First-principles data

At the HSE06 hybrid DFT level, SrCeO2I in Cmcm shows a computed smallest valence-to-conduction band separation at the same k-point of 2.41 eV.
According to HSE06+SOC, electrons in Sn2Sb2Te5 in P-3m1 has a thermopower S with 1e+18 carriers/cm³ at 900 K of 121 μV K⁻¹ and a thermopower S with 1e+20 carriers/cm³ at 900 K of -166 μV K⁻¹.
According to HSE06 hybrid DFT, Ca6Se5S in C2/m has a high-frequency relative permittivity of 4.91, a n of 2.22, a birefringence Δn of 0.001, a sub-bandgap reflectance of 0.143 and an α_e of 41.0 Å³ per formula unit.
At the r2SCAN meta-GGA level, Mn3Ga in Pm-3m (remark: doubtful: the cell is unstable against strain in DFT) shows a longitudinal wave speed c_L in a polycrystal of 5.294 km/s, a polycrystalline shear wave velocity of 3.058 km/s and a Debye temperature from elastic wave velocities of 418.1 K.
According to r2SCAN meta-GGA, Mg-vacancy-assisted migration of Mg-site Sc in rock-salt magnesium oxide in Fm-3m (q = -1) has an E_m (3D) of 2.95 eV and a peak energy of the highest guest-atom jump of 2.95 eV.
According to r2SCAN+SOC, p-type transport in platinum antimonide (Pt3Sb) in I4/mmm (remark: The undoped crystal's own electrons and holes change the coefficient by 10 μV/K or more up to 10²¹ per cm³ at 300 K, up to 10²¹ at 600 K and up to 10²¹ at 900 K, and the second set's often at heavier doping and lower temperature too. Those values, of which some even have their sign reversed, hang on the overlap, and on giving electrons and holes the same relaxation time. HSE06 gives these bands no gap) has a thermopower S with 1e+18 carriers/cm³ at 300 K of -7 μV K⁻¹, a thermopower S with 1e+19 carriers/cm³ at 300 K of -7 μV K⁻¹, a thermopower S with 1e+20 carriers/cm³ at 300 K of -7 μV K⁻¹ and a thermopower S with 1e+21 carriers/cm³ at 300 K of -6 μV K⁻¹.
At the r2SCAN+rVV10 level, Ni2PTe2 in P6_3/mmc shows a PDOS(E_F) of nickel 3d orbitals per eV per atom of Ni of 0.45, a PDOS(E_F) of phosphorus 3p orbitals per eV per atom of P of 0.21, a PDOS(E_F) of tellurium 5s orbitals per eV per atom of Te of 0.013 and a PDOS(E_F) of tellurium 5p orbitals per eV per atom of Te of 0.58.
At the r2SCAN+SOC level, electron carriers in anti-Ruddlesden–Popper Ba4As2O in I4/mmm (remark: The undoped crystal's own electrons and holes change the coefficient by 10 μV/K or more up to 10¹⁸ per cm³ at 900 K, and the second set's often at heavier doping and lower temperature too. Those values hang on the gap, and on giving electrons and holes the same relaxation time. r2SCAN usually makes a gap too narrow. HSE06 gives these bands a gap of 1.13 eV) shows a highest power factor normalised by the relaxation time at 300 K of 2.6 ×10¹⁰ W/(m K² s) and a highest power factor normalised by the relaxation time at 600 K of 6.7 ×10¹⁰ W/(m K² s).
According to r2SCAN+SOC, electrons in Sr4Bi2S in Cmce (remark: The undoped crystal's own electrons and holes change the coefficient by 10 μV/K or more up to 10¹⁸ per cm³ at 900 K, and the second set's often at heavier doping and lower temperature too. Those values hang on the gap, and on giving electrons and holes the same relaxation time. r2SCAN usually makes a gap too narrow. HSE06 gives these bands a gap of 0.62 eV) has a highest power factor normalised by the relaxation time at 300 K with a Seebeck coefficient of magnitude no less than 100 microvolts per K of 1.3 ×10¹⁰ W/(m K² s) and a highest power factor normalised by the relaxation time at 900 K with a Seebeck coefficient of magnitude no less than 100 microvolts per K of 17 ×10¹⁰ W/(m K² s).
At the r2SCAN+rVV10 level, a vertical CaFI/SnS heterostructure of monolayers shows a binding energy per unit area of 12.3 meV/Å^2, a vdW gap width of 3.70 Å and an interface dipole of -0.187 eV.
At the r2SCAN+rVV10 level, La4AuAsTe2 in P2/m shows a net magnetic moment μ of 0.1 Bohr magnetons per atom.
At the r2SCAN+SOC level, Cu3PSe4 in Pmn21 shows a valence-band spin-splitting energy of 0.00 meV, a VB spin-splitting coefficient α of 0.05 eV Å and a spin-orbit-induced spin splitting in the conduction band of 0.00 meV.
At the r2SCAN meta-GGA level, gold arsenide (AuAs4) in P2_1/c shows an Im ε_inter at ħω = 3 eV of 16 and an Im ε_inter at ħω = 5 eV of 11.
At the r2SCAN meta-GGA level, a (110)-oriented surface of sodium copper oxide (NaCuO) in I4/mmm shows a VBM depth below vacuum of 3.5 eV.
At the HSE06 hybrid DFT level, rubidium strontium plutonium chloride (RbSrPuCl6) in P-31c shows a computed smallest valence-to-conduction band separation at the same k-point of 3.72 eV.
At the r2SCAN meta-GGA level, Hf3Cu2Zn3 in P-62m shows a ρλ along the worst axis of 28.5 ×10⁻¹⁶ Ω m².